{"compound": "Cu3MnO6", "space_group": "P21/c, No. 14", "method": "r2SCAN+U", "heat of formation [eV atom⁻¹]": -0.97}
{"compound": "Sc6MnIn2", "space_group": "P-62m, No. 189", "method": "r2SCAN", "volume [Å³ per atom]": 22.9}
{"compound": "melt-quenched amorphous Ge46Te14S40 (at.%)", "method": "r2SCAN+rVV10", "remark": "a learned potential made the glass", "phonon heat capacity C_v(100 K) in the harmonic approximation [J/g·K]": 0.242, "phonon heat capacity C_v(150 K) in the harmonic approximation [J/g·K]": 0.300, "phonon heat capacity C_v(200 K) in the harmonic approximation [J/g·K]": 0.331, "phonon heat capacity C_v(250 K) in the harmonic approximation [J/g·K]": 0.349, "phonon heat capacity C_v(300 K) in the harmonic approximation [J/g·K]": 0.360, "phonon heat capacity C_v(400 K) in the harmonic approximation [J/g·K]": 0.372}
{"compound": "LiTiON", "space_group": "Pmmn, No. 59", "method": "r2SCAN", "heat of formation [eV atom⁻¹]": -2.24}